r²SCAN+rVV10 predicts that SnSO$_{4}$ [P$\bar{1}$] has a heat capacity at 50 K and constant volume of 31.2 J/(mol K), a heat capacity at 100 K and constant volume of 56.4 J/(mol K), a heat capacity at 200 K and constant volume of 83.4 J/(mol K), a heat capacity at 298 K and constant volume of 101.4 J/(mol K), a heat capacity at 600 K and constant volume of 130.2 J/(mol K) and a heat capacity at 1000 K and constant volume of 141.6 J/(mol K). r²SCAN+rVV10 gives K4CeU3S8 [R-3m] an E_above_hull of 0.0 meV/atom, an atomization energy per atom of 5.04 eV/atom, a N(E$_{F}$) of 0.05 per eV per atom, a Sommerfeld parameter γ from the bare DOS at E$_{F}$ of 1.9 mJ/(mol K²), a calculated density of 4.85 g cm⁻³ and a SOC-corrected formation energy of -1.853 eV/atom. r2SCAN meta-GGA gives YFe$_{6}$In$_{6}$ [Immm] an E_above_hull of 100 meV/atom, an atomization energy per atom of 3.64 eV/atom, a N(E$_{F}$) of 0.59 per eV per atom, a Sommerfeld parameter γ from the bare DOS at E$_{F}$ of 17.9 mJ/(mol K²) and a calculated density of 8.09 g cm⁻³. r2SCAN meta-GGA gives Pt$_{7}$InP$_{2}$ [I4/mmm] an E_above_hull of 59 meV/atom, an atomization energy per atom of 5.34 eV/atom, a N(E$_{F}$) of 0.24 per eV per atom, a Sommerfeld parameter γ from the bare DOS at E$_{F}$ of 5.6 mJ/(mol K²), a calculated density of 16.31 g cm⁻³ and a SOC-corrected formation energy of -0.404 eV/atom. r2SCAN meta-GGA predicts that half-Heusler ZrCoSb has a vibrational entropy at 50 K of 5.4 J/(mol K), a vibrational entropy at 100 K of 25.2 J/(mol K), a vibrational entropy at 200 K of 63.3 J/(mol K), a vibrational entropy at 298 K of 90.3 J/(mol K), a vibrational entropy at 600 K of 140.4 J/(mol K) and a vibrational entropy at 1000 K of 178.2 J/(mol K). r²SCAN+U predicts that PaPu$_{4}$O$_{10}$ [I4/m] has an E_above_hull of 1 meV/atom, a N(E$_{F}$) of 0.46 per eV per atom, a Sommerfeld parameter γ from the bare DOS at E$_{F}$ of 16.2 mJ/(mol K²), a calculated density of 11.37 g cm⁻³ and a total DOS at the Fermi energy calculated with SOC of 0.49 per eV per atom. r²SCAN+U predicts that Ca$_{3}$CoScO$_{6}$ [R$\bar{3}$c] has a vibrational entropy at 50 K of 4 J/(mol K), a vibrational entropy at 100 K of 33 J/(mol K), a vibrational entropy at 200 K of 116 J/(mol K), a vibrational entropy at 298 K of 191 J/(mol K), a vibrational entropy at 600 K of 359 J/(mol K) and a vibrational entropy at 1000 K of 493 J/(mol K). r2SCAN meta-GGA gives Rb$_{2}$InAt$_{6}$O$_{18}$ [R$\bar{3}$] an E_above_hull of 64 meV/atom, a N(E$_{F}$) of 0.35 per eV per atom, a Sommerfeld parameter γ from the bare DOS at E$_{F}$ of 22.1 mJ/(mol K²), a calculated density of 7.15 g cm⁻³ and a SOC-corrected formation energy of -0.548 eV/atom. PBEsol+DMFT gives HfMoSi [P$\bar{6}$2m] an electronic specific heat coefficient of 9.654 mJ/(mol K²). PET-OMAD-S (machine-learned potential) predicts that Sr$_{3}$SSe$_{2}$ [P$\bar{3}$m1] has an entropy (298.15 K) of 233.34 J/(mol K). r²SCAN+rVV10 predicts that SrCaBi$_{4}$ [Pm] has an E_above_hull of 4 meV/atom, an atomization energy per atom of 3.07 eV/atom, a N(E$_{F}$) of 0.26 per eV per atom, a Sommerfeld parameter γ from the bare DOS at E$_{F}$ of 3.66 mJ/(mol K²), a calculated density of 8.34 g cm⁻³ and a SOC-corrected formation energy of -0.678 eV/atom. PBEsol+DMFT gives NbSbTe [P4/nmm] (on the lattice of PuSbTe) an electronic specific heat coefficient of 11.607 mJ/(mol K²). PBEsol+DMFT gives V$_{3}$S$_{2}$Se$_{3}$Te [Cm] an electronic specific heat coefficient of 45.315 mJ/(mol K²). r2SCAN meta-GGA predicts that IrAg$_{2}$Ga$_{8}$ [C2/m] has an E_above_hull of 64 meV/atom, an atomization energy per atom of 3.33 eV/atom, a N(E$_{F}$) of 0.24 per eV per atom, a Sommerfeld parameter γ from the bare DOS at E$_{F}$ of 6.2 mJ/(mol K²), a calculated density of 8.23 g cm⁻³ and a SOC-corrected formation energy of -0.097 eV/atom. r²SCAN, quasi-harmonic to first order, at constant pressure, with the electrons' part, if any gives delafossite YCuO2 [R-3m] a r2SCAN-calculated heat capacity Cp at 300 K of 81.6 J/(mol K). r²SCAN+U predicts that Ca2NiTeO6 [P21/c] has a vibrational entropy at 50 K of 8 J/(mol K), a vibrational entropy at 100 K of 40 J/(mol K), a vibrational entropy at 200 K of 119 J/(mol K), a vibrational entropy at 298 K of 188 J/(mol K), a vibrational entropy at 600 K of 339 J/(mol K) and a vibrational entropy at 1000 K of 460 J/(mol K).